Task: estimate the DFT (PBE) result for Y4Co5 (Amm2).
Answer: cell volume 680.8 Å³ and number of formula units Z 4

Q: What does hybrid DFT (HSE06) give for Ga2Al2NP3 (Cm)?
A: The unit cell volume is 280.2 Å³ and the number of formula units Z is 2.

Task: estimate the DFT (PBEsol) result for Pb4CdTe5 (P-6m2).
Answer: unit cell volume 795.3 Å³ and number of atoms in the cell 20

Task: estimate the PET-OMat-S (machine-learned potential) result for Ni8Cu3 (C2/m).
Answer: conventional cell volume 241.9 Å³ and number of atoms in the cell 22

Q: What does DFT (r2SCAN) give for YCo(CN)6 (P63/mmc)?
A: The cell volume (Z = 2) is 618.8 Å³ and the volume per atom is 22.10 Å³.

Task: estimate the DFT (r2SCAN) result for ZrCr2 (Cmcm).
Answer: cell volume V (48 atoms) 798.2 Å³

Task: estimate the optB88-vdW result for Ti2S2SeTe (P3m1).
Answer: unit cell volume 132.8 Å³, number of formula units Z 1 and volume per atom 22.13 Å³

Q: What does DFT (PBEsol) give for Zr3Si3N8 (R3)?
A: The cell volume (hexagonal axes) is 489.7 Å³ and the number of atoms in the cell is 42.

Task: estimate the DFT (PBEsol) result for TaZn (P4/nmm).
Answer: conventional cell volume 65.08 Å³, number of formula units Z 2 and volume per atom 16.27 Å³

Q: What does MACE-MPA-0 (machine-learned potential) give for RuRhCo6 (Pmm2)?
A: The unit cell volume is 95.21 Å³ and the number of formula units Z is 1.

Task: estimate the SevenNet-0 (machine-learned potential) result for CdZnTe2 (R-3m).
Answer: conventional cell volume (hexagonal axes) 317.3 Å³ and number of formula units Z 3

Q: What does DFT (r2SCAN) give for Ca2SnSiTe6 (I-42m)?
A: The unit cell volume is 693.8 Å³, the number of formula units Z is 2 and the volume per atom is 34.69 Å³.

Task: estimate the r2SCAN+D3(BJ)-ATM result for C2Cl16Si6 (P-1).
Answer: volume of the conventional unit cell 593.7 Å³, number of formula units Z 1 and volume per atom 24.74 Å³

Task: estimate the DFT (r2SCAN) result for Ca3Pd4Al7 (C2/m).
Answer: unit cell volume 522.2 Å³ and number of atoms in the cell 28

Task: estimate the r2SCAN+D3(BJ) result for NbPtS2Se2 (P2/m).
Answer: volume of the conventional unit cell (Z = 1) 128.4 Å³

Q: What does DFT (LDA) give for Mn2NiGaN (P4/mmm)?
A: The unit cell volume is 51.27 Å³ and the number of atoms in the cell is 5.